DFT results

## Mn2IrO6 (space group Pnnm)
r2SCAN+U results
energy above hull: 74 meV/atom
states at Fermi level: 0.04 per eV per atom
unenhanced Sommerfeld coefficient: 0.90 mJ/(mol K²)
density: 7.18 g/cm³
formation energy with spin-orbit coupling: -1.506 eV/atom

## WGeAs (space group C2/m)
r²SCAN results
energy above hull: 48 meV/atom
cohesive energy: 4.91 eV/atom
states at Fermi level: 0.11 per eV per atom
unenhanced Sommerfeld coefficient: 0.78 mJ/(mol K²)
density: 10.87 g/cm³
formation energy with spin-orbit coupling: 0.008 eV/atom

## NbGa (space group Cmcm)
r²SCAN results
energy above hull: 9 meV/atom
cohesive energy: 5.05 eV/atom
states at Fermi level: 0.24 per eV per atom
unenhanced Sommerfeld coefficient: 1.12 mJ/(mol K²)
density: 8.20 g/cm³

## CsRbTlBi (space group Imm2)
r2SCAN+rVV10 results
energy above hull: 12 meV/atom
cohesive energy: 2.04 eV/atom
states at Fermi level: 0.14 per eV per atom
unenhanced Sommerfeld coefficient: 1.32 mJ/(mol K²)
density: 6.05 g/cm³
formation energy with spin-orbit coupling: -0.443 eV/atom